- LiIO₃ [#173]: DFT-r2SCAN (remark: signs depend on the cell's orientation) piezoelectric stress coefficient (e14) 0.03 C/m², piezoelectric stress coefficient (e15) 0.99 C/m², piezoelectric stress coefficient (e31) 0.82 C/m², piezoelectric stress coefficient (e33) 1.08 C/m²; vs experiment: piezoelectric coefficient e15 0.85 C/m² (point group 6, single crystal), piezoelectric coefficient e33 1.03 C/m² (point group 6, single crystal)
- Ta₂NbIr [#40]: GAM volume 17.1 Å³ per atom
- RbLiPdCl₆ [#149]: DFT-HSE06 computed least direct gap 2.84 eV, computed band gap with spin-orbit coupling 2.79 eV
- NbCr₃Al₂C₂ [#156], ε_biax = -1% in the (0001) plane: DFT-HSE06 (remark: doubtful: the average over energy may be far from the value at the Fermi level itself, and can even change the other way) density of states within about 0.2 eV of the Fermi level 0.309 states/eV per atom
- ErCoO₃ perovskite: DFT-HSE06 (remark: 4f levels left out) computed band gap 3.21 eV
- Ta₃VS₆ [#182]: DFT-r2SCAN mean Bader charge (Ta) 1.65 e, mean Bader charge (V) 1.43 e, mean Bader charge (S) -1.06 e
- SrRuIr2Ga4 [R-3m], Co substituting for Ru, 1 in 4: DFT-HSE06 (remark: doubtful: it includes the strain energy of another functional's geometry) substitution energy 0.83 eV
- Bi₆GaO₁₂ [#148]: DFT-HSE06 sizes of the largest moments within atomic spheres (O) 0.24 μB
- Ti2ZnIn [P4/mmm]: DFT-r2SCAN mean field temperature 533 K, magnon bandwidth 548 meV, fastest magnon speed 36 km/s, slowest magnon speed 15 km/s
- Mn₆Co₅Ir [#71]: DFT-r2SCAN plasma frequency 3.72 eV, rms Fermi velocity 3.00 ×10⁵ m/s, resistivity times mean free path 11.9 ×10⁻¹⁶ Ω m², lowest plasma frequency 3.62 eV, highest plasma frequency 3.83 eV, resistivity times mean free path along best axis 11.4 ×10⁻¹⁶ Ω m²
- C₄H₁₂Sb₁₀S₈ [#2], pressure: 2 GPa: r²SCAN+D3(BJ) computed smallest direct gap 0.965 eV
- Fe₃AlGe₂ [#191], FM state: PBEsol+SOC density of states within about 0.4 eV of the Fermi level 0.648 states/eV per atom, largest spin moment on one atom 1.463 μB, largest orbital moment on one atom, in size 0.050 μB
- C9H13N5O3 [P-1]: r²SCAN+rVV10 mean Bader basin volume (C) 7.3 Å³, mean Bader basin volume (H) 5.3 Å³, mean Bader basin volume (O) 17.2 Å³, mean Bader basin volume (N) 13.5 Å³
- SnCoGe [#216]: PET-OMat-S (machine-learned potential) (remark: without LO-TO splitting) highest zone-center phonon 196 cm⁻¹
- 3R-WS₂ [#160], pressure: 1.5 GPa: HSE06+D3(BJ) computed band gap 1.44 eV; vs experiment: WS2 (3R, R3m) at ambient pressure: optical gap 2.07 eV
- Na₃HgAs [#11]: r²SCAN+rVV10 energy above hull 72 meV/atom, cohesive energy 1.83 eV/atom, density 4.36 g/cm³, formation energy with spin-orbit coupling -0.390 eV/atom
- Ag2In2GeS6 [Cc]: DFT-HSE06 computed band gap 2.07 eV; vs experiment: optical gap 2.0 eV (single crystal, 200 K)
- SrMg₃TiN₄ [#88], Mg vacancy (V_Mg), Wyckoff position 16f (0.02, 0.41, 0.56): r²SCAN with HSE06 band edges zero phonon line (electron capture at charge -1) 2.51 eV, relaxation energy (electron capture at charge -1) 0.36 eV, mean phonon energy (electron capture at charge -1) 60 meV, lower bound on the Huang Rhys factor (electron capture at charge -1) 5.9, classical barrier to nonradiative capture (electron capture at charge -1) 3.23 eV, emission peak if radiative (electron capture at charge -1) 2.15 eV
- Lu₂ReC₂ [#62]: DFT-r2SCAN band centre from the Fermi level (filled shells, C 2p) -3.63 eV
- Ba2NiIr [R3m]: r²SCAN+rVV10 states at the Fermi level 0.36 per eV per atom
- Zr₂InN [#11]: DFT-r2SCAN lattice constant a 3.260 Å, lattice constant b 4.643 Å, lattice constant c 9.253 Å
- BiGa₃(BO₃)₄ [#155], electron transport: r²SCAN + SOC highest power factor over relaxation time (300 K) 12 ×10¹⁰ W/(m K² s), highest power factor over relaxation time (600 K) 17 ×10¹⁰ W/(m K² s), highest power factor over relaxation time (900 K) 17 ×10¹⁰ W/(m K² s)
- AuIn₅S₈ [#216], p-type carriers: HSE06 + SOC Seebeck coefficient at 900 K (doping 1e+18 per cm³) -220 μV/K, Seebeck coefficient at 900 K (doping 1e+19 per cm³) 32 μV/K, Seebeck coefficient at 900 K (doping 1e+20 per cm³) 398 μV/K, Seebeck coefficient at 900 K (doping 1e+21 per cm³) 214 μV/K
- Ca(N3)2 [Fddd], holes: HSE06 + SOC Seebeck coefficient at 900 K (doping 1e+18 per cm³) 878 μV/K, Seebeck coefficient at 900 K (doping 1e+19 per cm³) 680 μV/K, Seebeck coefficient at 900 K (doping 1e+20 per cm³) 482 μV/K, Seebeck coefficient at 900 K (doping 1e+21 per cm³) 282 μV/K
- Cs2TiI6 [Fm-3m]: r²SCAN+rVV10 gap slope with pressure -71.8 meV/GPa, computed gap slope with log volume 1.02 eV, computed least direct gap slope with log volume 0.91 eV, hydrostatic bulk modulus 14.1 GPa
- RePt3 [I4/mmm]: DFT-PBEsol lowest optical phonon at the zone centre (negative if imaginary) 119.8 cm⁻¹, resistivity from phonons at 300 K (in the basal plane) 8.187 μΩ cm, resistivity from phonons at 300 K (along c) 19.05 μΩ cm, electron-phonon coupling constant λ 0.303, electrons' mean free path at 300 K 8.116 nm
- HgGaTeCl [#156]: r²SCAN+rVV10 distance to the next valence band 1.20 eV
- α-GeTe: MACE-MPA-0 (machine-learned potential) lowest optical phonon at the zone centre (negative if imaginary) 109.5 cm⁻¹
- Mn₂ZnC [#194]: DFT-r2SCAN interband ε2 (0.5 eV) 60, interband ε2 (0.75 eV) 47, interband ε2 (1 eV) 35, interband ε2 (1.25 eV) 32, interband ε2 (1.5 eV) 23, interband ε2 (2 eV) 19
- Ga₂GeAt₆ [#146]: r²SCAN+rVV10 mean Bader charge (Ga) 0.59 e, mean Bader charge (Ge) 0.60 e, mean Bader charge (At) -0.30 e
- Pb₂AlTaO₆ [#148], neutral Al vacancy (V_Al), relative to the pure elements, supercell of 40 atoms: DFT-PBEsol formation energy 11.43 eV
- MnIn₂SnO₆ [#146], neutral Mn self-interstitial (Mnᵢ), 40 atoms per supercell: DFT-PBEsol largest shift of a host atom 0.528 Å